TiAl12(0001) surface (space group R-3) | RPBE | adsorption energy of N by RPBE -1.08 eV
Y4AlSe3(100) surface (space group Pm-3m), slab: large | RPBE | adsorption energy of N by RPBE -0.46 eV | adsorption energy of NH2 by RPBE -0.58 eV | adsorption energy of N less that of NH2 by RPBE 0.13 eV